Compound & Space group & Method & Remark & Result \\
\hline
TiAsSe & No. 71 & r2SCAN+rVV10 & - & unit cell volume (12 atoms) 214.1 Å³ \\
hexagonal TiB₂ & - & DFT (LDA) & - & unit cell volume (Z = 1) 24.55 Å³ \\
PtMn & No. 123 & LAK & doubtful: it relaxed to a cell whose proportions differ from the given one's by over 8% & unit cell volume 30.97 Å³; number of atoms in the cell 2 \\
K4TaNb3N8 & P-4 & SevenNet-l3i5 (machine-learned potential) & - & unit cell volume 305.8 Å³; number of formula units Z 1 \\
HfSnPt₂Se₈ & No. 10 & r2SCAN+D3(BJ) & - & unit cell volume 284.2 Å³; number of formula units Z 1 \\
AcGa₂ & No. 191 & r2SCAN+rVV10 & - & unit cell volume 77.13 Å³; number of formula units Z 1; volume per atom 25.71 Å³ \\
α-Zn₂V₂O₇ & No. 15 & SevenNet-0+D3(BJ) (machine-learned potential) & - & unit cell volume (44 atoms) 591.0 Å³ \\
YC₃O₆H₃ & No. 160 & vdW-DF-cx & - & unit cell volume (hexagonal axes, 39 atoms) 364.2 Å³ \\
Rh₂CuIn & No. 225 & DFT-r2SCAN & - & unit cell volume 234.2 Å³; number of formula units Z 4 \\
Sr₂AlSiBO₇ & No. 4 & DFT-r2SCAN & - & unit cell volume 295.2 Å³; number of formula units Z 2 \\
SbSCl & No. 156 & r2SCAN+D3(BJ) & - & unit cell volume 78.92 Å³; number of formula units Z 1 \\
Hf₆NbC₄N₃ & No. 160 & DFT-PBEsol & - & unit cell volume (hexagonal axes, Z = 3) 492.3 Å³ \\
TlAc(PO₄)₂ & No. 148 & DFT-r2SCAN & - & unit cell volume (hexagonal axes, Z = 3) 453.6 Å³ \\
Ru2TaGe & I4/mmm & r2SCAN+rVV10 & - & unit cell volume (8 atoms) 116.9 Å³ \\
LaAgPt₂Zn₂ & No. 66 & DFT-r2SCAN & - & unit cell volume 443.3 Å³; number of atoms in the cell 24; volume per atom 18.47 Å³ \\
TiNbN₂ & No. 123 & RPBE & - & unit cell volume (Z = 1) 41.83 Å³ \\
CsAgBr₂ & No. 129 & optB88-vdW & - & unit cell volume (8 atoms) 282.9 Å³; volume per atom 35.36 Å³ \\
LaPdAgGa2 & I-4m2 & r2SCAN+SOC & - & unit cell volume 203.6 Å³; number of atoms in the cell 10 \\
Mg₂Mn₅O₁₂ & No. 10 & r2SCAN+U & - & unit cell volume (19 atoms) 208.8 Å³ \\
Zr₃TiTa₆Si₈ & No. 1 & MACE-MPA-0 (machine-learned potential) & - & unit cell volume 298.5 Å³; number of formula units Z 1; volume per atom 16.59 Å³ \\
PdFe & No. 221 & DFT-PBE & not the ground state & unit cell volume (2 atoms) 28.39 Å³ \\
LuHfO₂N & No. 62 & r2SCAN+rVV10 & - & unit cell volume 227.2 Å³; number of formula units Z 4 \\
PtNiSi₂ & No. 26 & DFT (LDA) & - & unit cell volume (8 atoms) 104.4 Å³ \\
BaAu₂NbS₄ & No. 4 & DFT-r2SCAN & - & unit cell volume (Z = 6) 1190 Å³ \\